{"formula": "HgPd5As", "sg": "P4/mmm", "xc": "DFT (r2SCAN)", "minimum over directions of the r2SCAN phonon-limited resistivity ρ at room temperature [μΩ·cm]": 9.12}
{"formula": "Al2AgLa", "sg": "P4/nmm", "xc": "DFT-PBEsol", "lowest Γ-point phonon frequency excluding acoustic modes (imaginary reported as negative) [cm-1]": -47.43}